Rb2Cr2GeSe6 in C2/m by r2SCAN+rVV10 shifted to the HSE06 gap -> calculated offset of the absorption onset above the band gap 0.29 eV, E_onset (direct absorption, α = 10/μm) 1.80 eV, α_dir(589 nm) 8.1 per μm, photovoltaic efficiency limit of a 0.5 μm film from direct optical transitions 23.7 %
Ac₂TcO₆ in P2₁/c by r2SCAN shifted to the HSE06 gap -> calculated offset of the absorption onset above the band gap 0.09 eV, E_onset (direct absorption, α = 10/μm) 1.58 eV, α_dir(589 nm) 0.76 per μm, photovoltaic efficiency limit of a 0.5 μm film from direct optical transitions 20.4 %